First-principles data

Calculations on Fe₅Ir₄ [#139] with r²SCAN+DMFT at 600 K with a fixed double counting yield a relative change in resistivity for a tenfold reduction in the assumed scattering rate of 24 % and an electronic thermal conductivity κe in the paramagnetic state at 600 K from DMFT of 37.2 W/(m K).

Calculations on MnGe₅Te₆Se [#160] (u: 8.5, double counting: fixed, bands: r2scan, kelvin: 600) with r²SCAN+DMFT at 600 K with U = 8.5 eV and a fixed double counting yield a relative change in resistivity for a tenfold reduction in the assumed scattering rate of 51 %.

Calculations on Co₂TiGe [#225] with r²SCAN+DMFT at 600 K with a fixed double counting yield a relative change in resistivity for a tenfold reduction in the assumed scattering rate of 40 % and an electronic thermal conductivity κe in the paramagnetic state at 600 K from DMFT of 9.0 W/(m K).